Task: estimate the r2SCAN shifted to the HSE06 gap+SOC result for FrI2Tl (space group R-3m, no. 166).
Answer: refractive index n (λ → ∞) 2.02, clamped-ion dielectric permittivity ε(∞) 4.06, refractive index at 589 nm 2.12, Δn (long-wavelength limit) 0.035, birefringence at 589 nm 0.050 and Vd 13

Q: What does r2SCAN+rVV10 give for Bi2CeRb3Se6 (space group C2/m, no. 12)?
A: The magnetisation μ0M is 0.030 T.

Q: What does DFT-PBEsol give for ordered Ge2.5Si0.5C2 (space group Cm, no. 8)?
A: The formation energy is 0.58 eV atom⁻¹.

Task: estimate the DFT-r2SCAN result for In2MgSr (space group Pnma, no. 62).
Answer: Sr 4d contribution to N(EF) in states per eV per Sr atom 0.35, In 5s contribution to N(EF) in states per eV per In atom 0.071 and In 5p contribution to N(EF) in states per eV per In atom 0.25

Q: What does r2SCAN+U shifted to the HSE06 gap give for CoCrO3 (space group R-3)?
A: The refractive index n (λ → ∞) is 2.46, the clamped-ion dielectric permittivity ε(∞) is 6.05, the refractive index at 589 nm is 2.58, the Δn (long-wavelength limit) is 0.037, the birefringence at 589 nm is 0.049 and the Vd is 15.

Q: What does DFT-r2SCAN give for silver aluminum sulfide (AgAlS2) (space group R-3m, no. 166) ([1-100] axis strained uniaxially by -1.2%)?
A: The min. optical phonon freq. at Γ (imag. as negative) is 67.47 cm⁻¹.

Q: What does DFT-r2SCAN give for PtRhRu2 (space group P4mm, no. 99)?
A: The wavelength of the reflectance dip is 400 nm and the dip reflectance is 73 %.

Task: estimate the HSE06+SOC result for p-type transport in barium hexafluoroantimonate (BaSb2F12) (space group P-1, no. 2) (remark: The holes are so heavy that they may hop rather than move in bands, which the calculation assumes).
Answer: peak τ-scaled power factor σS²/τ at 300 K 6.1 ×10¹⁰ W/(m K² s)